Calculated properties

Zn3V4(PO4)6 (P-1) / r²SCAN+U / net moment 0.00 μB per formula unit
CrBa₂F₆ (Cmce, no. 64) / r²SCAN+U (remark: the magnetic order is undecided) / total spin moment 4.00 μB per formula unit